{"compound": "K2Se3", "space_group": "Cmc21", "method": "DFT (PBE)", "cell volume [Å³]": 639.7, "number of formula units Z": 4, "volume per atom [Å³]": 31.99}
{"compound": "PbSnPBi", "space_group": "R3m", "method": "PET-MAD-S 1.6+D3(BJ) (machine-learned potential)", "cell volume (hexagonal axes) [Å³]": 447.7, "number of formula units Z": 3}
{"compound": "Hg3PbCd2S3Se3", "space_group": "P31m", "method": "DFT (LDA)", "cell volume (12 atoms) [Å³]": 326.7}
{"compound": "Rb3Sc3SnSe8", "space_group": "R-3m", "method": "r2SCAN+rVV10", "cell volume (hexagonal axes, 45 atoms) [Å³]": 1293}
{"compound": "Li6ZnGe2", "space_group": "P3m1", "method": "DFT (r2SCAN)", "cell volume [Å³]": 131.5, "number of atoms in the cell": 9}
{"compound": "Hf3Si4Ge7", "space_group": "Cm", "method": "PET-OMat-S (machine-learned potential)", "cell volume [Å³]": 541.5, "number of formula units Z": 2}
{"compound": "Sn2S3", "space_group": "R-3m", "method": "r2SCAN+rVV10", "remark": "doubtful: it relaxed to a cell whose proportions differ from the given one's by over 8%", "cell volume (hexagonal axes) [Å³]": 758.4, "number of formula units Z": 6}
{"compound": "InY3Se6", "space_group": "Cmc21", "method": "r2SCAN+rVV10", "cell volume [Å³]": 1062, "number of atoms in the cell": 40}
{"compound": "PtNbS4", "space_group": "P-3m1", "method": "PBE+D3(BJ)", "cell volume [Å³]": 110.4, "number of formula units Z": 1, "volume per atom [Å³]": 18.39}
{"compound": "Mg3Sn", "space_group": "Pm-3m", "method": "DFT (r2SCAN)", "cell volume [Å³]": 88.40, "number of formula units Z": 1}
{"compound": "Zr4AlC2Sb", "space_group": "P-6m2", "method": "DFT (PBEsol)", "cell volume [Å³]": 137.8, "number of formula units Z": 1}
{"compound": "Ag2Pt2MgBa", "space_group": "Cmmm", "method": "DFT (r2SCAN)", "cell volume [Å³]": 256.2, "number of formula units Z": 2}
{"compound": "TiC", "space_group": "P63/mmc", "method": "SCAN", "cell volume [Å³]": 42.83, "number of formula units Z": 2, "volume per atom [Å³]": 10.71}
{"compound": "SrCa3S4", "space_group": "P4/mmm", "method": "DFT (r2SCAN)", "cell volume [Å³]": 195.2, "number of formula units Z": 1}
{"compound": "RhMnO3", "space_group": "C2", "method": "r2SCAN+U", "cell volume (Z = 4) [Å³]": 209.8}
{"compound": "ZrVCl6", "space_group": "P-31c", "method": "r2SCAN+U+rVV10", "cell volume (Z = 2) [Å³]": 394.1}
{"compound": "GaAgTe2", "space_group": "Ama2", "method": "PBE+D3", "cell volume (Z = 8) [Å³]": 999.9, "volume per atom [Å³]": 31.25}
{"compound": "NaB2F7", "space_group": "Cc", "method": "DFT (PBE)", "cell volume (40 atoms) [Å³]": 606.4}
{"compound": "AlPd3La3", "space_group": "Cmcm", "method": "DFT (r2SCAN)", "cell volume [Å³]": 675.1, "number of atoms in the cell": 28}
{"compound": "Sc2H2BrCl3", "space_group": "P3m1", "method": "r2SCAN+rVV10", "cell volume (8 atoms) [Å³]": 138.9}
{"compound": "USiS", "space_group": "P4/nmm", "method": "SevenNet-0 (machine-learned potential)", "cell volume (6 atoms) [Å³]": 113.2}
{"compound": "calcite-type InBO3", "space_group": "R-3c", "method": "MACE-MPA-0 (machine-learned potential)", "cell volume (hexagonal axes, Z = 6) [Å³]": 326.6, "volume per atom [Å³]": 10.89}
{"compound": "MoSeTe", "space_group": "P-6m2", "method": "rev-vdW-DF2", "cell volume (Z = 2) [Å³]": 136.9, "volume per atom [Å³]": 22.81}
{"compound": "CuSc2Ge3", "space_group": "P-6m2", "method": "DFT (PBEsol)", "cell volume (6 atoms) [Å³]": 100.8}